DFT results

compound; space group; system; functional; remark; result
Rh3In; I4/mmm; on the lattice of Pd3In; rev-vdW-DF2; -; "density of states within about 0.2 eV of the Fermi energy 1.183 states/eV per atom; mean Fermi velocity ⟨vF⟩ 1.688 10⁵ m/s"
Fe2IrAl3; P4/mmm; (110) face, d_slab = 8.2 Å; HSE03; -; "density of states within about 0.2 eV of the Fermi energy 0.200 states/eV per atom; spin polarisation of the electronic states near the Fermi level 16.49 %; maximum local spin moment 3.002 Bohr magnetons"
Ti4NbC4; I4/m; -; DFT (PBEsol); -; "density of states within about 0.2 eV of the Fermi energy 0.418 states/eV per atom; arithmetic mean of the Voigt and Reuss shear moduli 161.5 GPa; modulus of elasticity (Hill average) 391.8 GPa; stiffness matrix element C11 475.5 GPa; stiffness matrix element C12 94.07 GPa; stiffness matrix element C13 105.0 GPa"
MgScPt; I4mm; -; optPBE-vdW; -; "density of states within about 0.2 eV of the Fermi energy 0.370 states/eV per atom; mean Fermi velocity ⟨vF⟩ 4.859 10⁵ m/s; arithmetic mean of the Voigt and Reuss shear moduli 34.46 GPa; modulus of elasticity (Hill average) 90.68 GPa; stiffness matrix element C11 124.8 GPa; stiffness matrix element C12 85.03 GPa"
Pb5C3Ge2; I-4m2; -; MGGAC; doubtful; density of states within about 0.2 eV of the Fermi energy 0.147 states/eV per atom
Sc2PtCu2; I4/mmm; -; optB88-vdW; -; density of states within about 0.2 eV of the Fermi energy 0.406 states/eV per atom
Zr2CoSi2; C2/m; +0.8% uniaxial strain along [010]; r2SCAN+rVV10; -; "density of states within about 0.2 eV of the Fermi energy 0.664 states/eV per atom; strain energy Es 0.582 meV per atom; uniaxial stress σ (positive in tension) 1.555 GPa"
Nb3Sb2; R-3m; -; DFT (PBEsol); -; density of states within about 0.2 eV of the Fermi energy 0.694 states/eV per atom
Co2Zn2Ga; P4/mbm; (100) face, d_slab = 5.9 Å; DFT (PBEsol); -; "density of states within about 0.2 eV of the Fermi energy 0.931 states/eV per atom; spin polarisation of the electronic states near the Fermi level -57.01 %; maximum local spin moment 1.287 Bohr magnetons"
L12 NbZn3; -; -; rVV10; -; "density of states within about 0.2 eV of the Fermi energy 0.369 states/eV per atom; mean Fermi velocity ⟨vF⟩ 5.242 10⁵ m/s"
BaRh2In5; -; (010) film, about 8 Å thick, orientation given in the ordered crystal's axes, with magnesium in place of the outermost indium; r2SCAN meta-GGA; doubtful; density of states within about 0.2 eV of the Fermi energy 0.606 states/eV per atom
ZrNi2Sb; P63/mmc; -; HSE06 hybrid DFT; -; density of states within about 0.2 eV of the Fermi energy 0.475 states/eV per atom
MoP2 (molybdenum diphosphide); Cmc21; +2.25% shear, axes [001] and [010]; r2SCAN meta-GGA; -; "density of states within about 0.2 eV of the Fermi energy 0.161 states/eV per atom; unscreened plasma energy averaged over polarisation directions 2.124 eV; ρ0λ averaged over transport directions 46.61 10⁻¹⁶ Ω m²; strain energy Es 3.648 meV per atom; tangential stress 3.517 GPa"
Au5Ag4Ge; P4/mmm; (101) face, d_slab = 11.4 Å; DFT (PBEsol); -; density of states within about 0.2 eV of the Fermi energy 0.320 states/eV per atom
Mo4WAl; C2/m; -2% biaxial strain in the (001) plane; r2SCAN meta-GGA; -; "density of states within about 0.2 eV of the Fermi energy 0.508 states/eV per atom; mean in-plane stress σ∥ (positive = tensile) -9.532 GPa"
Pd5Ni; P-62m; -; DFT (PBEsol); -; "density of states within about 0.2 eV of the Fermi energy 1.835 states/eV per atom; spin polarisation of the electronic states near the Fermi level -61.02 %; arithmetic mean of the Voigt and Reuss shear moduli 54.60 GPa; modulus of elasticity (Hill average) 150.3 GPa; stiffness matrix element C11 296.8 GPa; stiffness matrix element C12 164.5 GPa"